DFT results

Crystal; Space group; Method; Remark; Result
Mg6SeS2Te3; P-62m; PBE; -; "cell volume V 273.2 Å³; number of atoms in the cell 12; volume per atom 22.77 Å³"
pilsenite (Bi4Te3); -; vdW-DF3-opt2; -; cell volume (hexagonal axes, 21 atoms) 727.9 Å³
KSrHfBiO6; F-43m; PET-OMat-S+D3(BJ) (machine-learned potential); -; unit cell volume (40 atoms) 575.2 Å³
Cs2Pt3Se4; Fmmm; PBE; -; volume of the conventional unit cell (Z = 4) 1131 Å³
Cu3GaS4; I-42m; r2SCAN; -; "cell volume 287.1 Å³; number of atoms in the cell 16"
SiGe; I-4m2; WC; -; "cell volume V (4 atoms) 68.53 Å³; volume per atom 17.13 Å³"
Sc3Co2Ge3; Cmcm; PBEsol; -; "unit cell volume (Z = 4) 510.4 Å³; volume per atom 15.95 Å³"
Fe3As; Cmcm; r2SCAN; -; "volume of the unit cell 207.7 Å³; number of atoms in the cell 16"
RuCo; P2/m; PBE; -; "cell volume (6 atoms) 73.69 Å³; volume per atom 12.28 Å³"
Sr3Cd6Sb4P2; C2/m; r²SCAN+rVV10; -; "cell volume V 839.4 Å³; number of formula units Z 2"
Ba2SrFeN3; P-1; r2SCAN; -; "unit cell volume 601.4 Å³; number of formula units Z 4"
Sr2Zn2TiN4; C2/m; r2SCAN; -; cell volume (36 atoms) 534.6 Å³
LaPtSi3; Fmm2; CHGNet 0.3.0 (machine-learned potential); -; cell volume (20 atoms) 370.0 Å³
CoU2O6; P321; r²SCAN+U; -; conventional cell volume (Z = 3) 363.4 Å³
P2O2Te; I4/mmm; PBEsol; -; "cell volume (Z = 2) 137.4 Å³; volume per atom 13.74 Å³"
Cu2CdSnS2TeSe; P1; HSE06; -; "volume of the unit cell (8 atoms) 195.1 Å³; volume per atom 24.39 Å³"
Cd2Sn2GeO8; C2/m; TPSS; -; "volume of the unit cell (Z = 2) 366.2 Å³; volume per atom 14.09 Å³"
ZrTi3O8; P-4m2; rigid-ion Morse (force field); -; "unit cell volume (12 atoms) 146.6 Å³; volume per atom 12.22 Å³"
Ta4WRu3; P4/mmm; PBEsol; -; "unit cell volume 125.9 Å³; number of formula units Z 1"
Hg2GeSiP4; I-4; r2SCAN; -; "unit-cell volume 348.2 Å³; number of atoms in the cell 16"
Pd3In4; C2/m; PBEsol; -; conventional cell volume (Z = 2) 283.3 Å³
MgPd; P4/mmm; r2SCAN; -; volume of the conventional unit cell (2 atoms) 31.30 Å³
CdCoO2; P4/nmm; SevenNet-l3i5 (machine-learned potential); not the ground state; "conventional cell volume 96.84 Å³; number of formula units Z 2"
CaLaCo2Ge4; Amm2; r2SCAN; -; cell volume (16 atoms) 300.5 Å³